Calculated properties

According to r2SCAN with HSE06 band edges, the oxygen vacancy in CaAg2O4 in I41/a, No. 88 has an emission FWHM at room temperature for hole capture in charge state 0 of 0.25 eV. According to DFT-HSE06, chlorine substituting for oxygen in scheelite-type CaMoO4 (remark: further charges may be stable) has an emission FWHM at room temperature for hole capture in charge state 0 of 0.71 eV. At the r2SCAN with HSE06 band edges level, a silicon-on-phosphorus antisite defect in chalcopyrite MgSiP2 in I-42d, No. 122 shows an emission FWHM at room temperature for hole capture in charge state -1 of 0.29 eV. At the r2SCAN+rVV10 with HSE06 band edges level, aluminum substituting for tellurium in TeO2 in C2/c, No. 15 (remark: further charges may be stable) shows a luminescence band width at room temperature for capture of an electron by the defect with charge 0 of 0.77 eV. At the DFT-HSE06 level, niobium substituting for zirconium in orthorhombic SrZrO3 in Pnma, No. 62 shows an emission FWHM at room temperature for hole capture in charge state 0 of 0.71 eV. According to r2SCAN with HSE06 band edges, W on Nb's site in Li4TaNb3O12 in R3 (site 3a at 0 0 0.11) (remark: further charges may be stable) has an emission FWHM at room temperature for hole capture in charge state 0 of 0.53 eV. According to r2SCAN+rVV10 with HSE06 band edges, bromine substituting for tellurium in Cs2Te3 in Cmc21, No. 36 (Wyckoff 8b, (x, y, z) = (0.25, 0.33, 0.85)) has an emission FWHM at room temperature for hole capture in charge state 0 of 0.24 eV. According to r2SCAN with HSE06 band edges, the oxygen vacancy in Zr(PO4)F in C2/c, No. 15 (crystallographic site 8f, atomic coordinates (0.16, 0.01, 0.41)) has an emission FWHM at room temperature for hole capture in charge state -1 of 0.73 eV. According to r2SCAN with HSE06 band edges, Al on Ti's site in Ba3Ti2O7 in Fmm2 has a luminescence band width at room temperature for capture of an electron by the defect with charge 0 of 0.65 eV. At the r2SCAN+rVV10 with HSE06 band edges level, the sulfur vacancy in RhSF in P3m1, No. 156 (remark: further charges may be stable) shows an emission FWHM at room temperature for hole capture in charge state -1 of 0.30 eV. According to r2SCAN with HSE06 band edges, a nitrogen-on-oxygen antisite defect in Hf2ON2 in I4/mmm, No. 139 has a luminescence band width at room temperature for capture of an electron by the defect with charge 0 of 0.52 eV. According to r2SCAN+rVV10 with HSE06 band edges, tin substituting for antimony in Sb2S3 in C2/m, No. 12 (4i Wyckoff site with reduced coordinates (0.25, 0, 0.68)) (remark: further charges may be stable) has a luminescence band width at room temperature for capture of an electron by the defect with charge 0 of 0.39 eV.